{"compound": "ordered InSb₀.₅As₀.₅", "space_group": "I4̄2d", "method": "r2SCAN+rVV10", "pressure coefficient of the highest-frequency mode [cm-1/GPa]": 6.5, "mode Grüneisen parameter γ(ω_max)": 1.56, "smallest Gruneisen parameter of phonon modes at 50 cm-1 and above": -0.7, "bulk modulus (K) [GPa]": 52}
{"compound": "rubidium iron telluride Rb₂FeTe₂", "space_group": "Ibam", "method": "r2SCAN+rVV10", "Fe–Te nearest-neighbor distance [angstrom]": 2.67, "Rb–Te nearest-neighbor distance [angstrom]": 3.60}